Crystal; Space group; Functional; Heat of formation [eV/atom]
gadolinium tantalate; P2/c; r2SCAN meta-GGA; -3.52
CuNi2P2O8; P21/c; r2SCAN+U; -1.92
VCr4Al; F-43m; r2SCAN meta-GGA; 0.14
Ru2Ba3P4; Aem2; r2SCAN meta-GGA; -1.13
Rh2Pt4Pd9Cs2Te30; Cm; r2SCAN+rVV10; -0.43
Ga3V2Ta4C3; C2/c; r2SCAN meta-GGA; -0.57
Ce4CaBa3As8; R-3m; r2SCAN+rVV10; -1.47
U2Ag2RbS6; P-1; r2SCAN+rVV10; -1.20